Within r2SCAN meta-GGA, RbTi<sub>2</sub>OSe<sub>2</sub> [P4/mmm] is found to have a hull distance of 0.0 meV per atom, a cohesive energy E<sub>c</sub> of 4.95 eV per atom, a density of states at the Fermi level of 0.22 per eV per atom, a γ<sub>band</sub> of 3.06 mJ/(mol K²) and a ρ of 4.60 g/cc.
Zr<sub>3</sub>Ni<sub>3</sub>PdAs<sub>4</sub> [Pm] was studied in r2SCAN meta-GGA, where its hull distance equals 41 meV per atom, its cohesive energy E<sub>c</sub> equals 5.11 eV per atom, its density of states at the Fermi level equals 0.16 per eV per atom, its γ<sub>band</sub> equals 4.1 mJ/(mol K²) and its ρ equals 7.71 g/cc.
Ni<sub>2</sub>GaAl [Fm-3m] was studied in PBEsol+DMFT, where its electronic specific heat coefficient equals 4.144 mJ/(mol K²).
Within r2SCAN meta-GGA, MgNb3Ru4 [I4/mmm] is found to have a hull distance of 0.0 meV per atom, a cohesive energy E<sub>c</sub> of 6.14 eV per atom, a density of states at the Fermi level of 0.41 per eV per atom, a γ<sub>band</sub> of 7.84 mJ/(mol K²) and a ρ of 9.53 g/cc.